Task: estimate the HSE06 hybrid DFT result for NbPt (space group P2/m, monoclinic).
Answer: mean atomic volume 16.0 Å3/atom

Q: What does r2SCAN meta-GGA give for Ta3Nb6W (space group P21/m)?
A: The mean atomic volume is 17.8 Å3/atom.

Q: What does PET-OMat-S (machine-learned potential) give for ZrMoN (space group P4/nmm, tetragonal) (+1% uniaxial deformation along [110])?
A: The mean atomic volume is 13.6 Å3/atom.

Q: What does r2SCAN meta-GGA give for VNi15Al4 (space group R-3m)?
A: The mean atomic volume is 10.9 Å3/atom.